Simulation summary

compound, space group, method, result
Rb2WCl4F2, C2/m, r2SCAN+U+rVV10, W spin moment magnitude (with SOC) 0.85 μB
Pt₅IrFe₆, Immm, DFT (r2SCAN), Fe spin moment magnitude (with SOC) 3.31 μB
CsTlPuTe3, P21/m, r2SCAN+rVV10, Pu spin moment magnitude (with SOC) 4.50 μB; Te spin moment magnitude (with SOC) 0.10 μB; total spin moment (SOC included) 4.34 μB per formula unit
NpSc₂NiO₈, C2/m, r2SCAN+U, Ni spin moment magnitude (with SOC) 1.02 μB; total spin moment (SOC included) 1.00 μB per formula unit
PtVZr₂, P4/mmm, DFT (r2SCAN), V spin moment magnitude (with SOC) 1.91 μB
UThBa₂S₆, P2₁/c, r2SCAN+rVV10, U spin moment magnitude (with SOC) 1.76 μB; total spin moment (SOC included) 1.88 μB per formula unit
KCm₂F₈, C2/m, DFT (r2SCAN), size of the spin moment μS per curium atom with spin-orbit interaction included 5.82 μB; total spin moment (SOC included) 12.63 μB per formula unit
CoTlCsCl₄, P2₁/m, r2SCAN+U+rVV10, Co spin moment magnitude (with SOC) 2.56 μB
SrFeCmRuO₆, Pc, r2SCAN+U, Fe spin moment magnitude (with SOC) 3.90 μB; size of the spin moment μS per curium atom with spin-orbit interaction included 6.19 μB; Ru spin moment magnitude (with SOC) 1.11 μB
KHgUBr6, P-31c, r2SCAN+U, U spin moment magnitude (with SOC) 1.22 μB
OsAgCsBr₆, P312, r2SCAN+rVV10, Os spin moment magnitude (with SOC) 1.08 μB
CrPtSe₄, C2/m, r2SCAN+rVV10, Cr spin moment magnitude (with SOC) 2.78 μB